According to rVV10, an atomically thin sheet of ordered Hf0.75Ti0.25Bi [Pmmn, no. 59] (1 layer) has a cleavage energy of 0.53 J/m².

According to r2SCAN+D3(BJ), an atomically thin sheet of VSb3Se8 [R-3m, no. 166] (1 layer) has a cleavage energy of 0.33 J/m².

According to r2SCAN+D3(BJ), an atomically thin sheet of Sn2S2SeTe [Pm, no. 6] (1 layer) has a cleavage energy of 0.30 J/m².

According to rVV10, an atomically thin sheet of Nb3VTe8 [R-3m, no. 166] (1 layer) (remark: not the ground state) has a cleavage energy of 0.45 J/m².